Computed values

[PET-OMat-S (machine-learned potential)] Rb2AuBr (R3m): volume of the unit cell (hexagonal axes, Z = 3) = 530.3 Å³
[r2SCAN+rVV10] NaLiClBr (Pmm2): volume of the unit cell (4 atoms) = 105.9 Å³, volume per atom = 26.47 Å³
[r2SCAN+rVV10] ZnCN2 (zinc carbodiimide) (R-3m): volume of the unit cell (hexagonal axes) = 126.1 Å³, number of atoms in the cell = 12, volume per atom = 10.51 Å³
[DFT-r2SCAN] BaMg4Ag4 (I4/m): volume of the unit cell = 450.5 Å³, number of formula units Z = 2